Formula	Space group	Functional	Result
Y2Ag	I4/mcm	DFT-HSE06	lowest q = 0 optical phonon frequency ν_opt (minus sign if imaginary) 57.24 cm-1
Zr2VSe4	C2/m	DFT-r2SCAN	elastic tensor component C11 125 GPa; elastic tensor component C12 38.0 GPa; elastic tensor component C13 45.2 GPa; elastic tensor component C22 131 GPa; elastic tensor component C23 44.8 GPa; elastic tensor component C33 123 GPa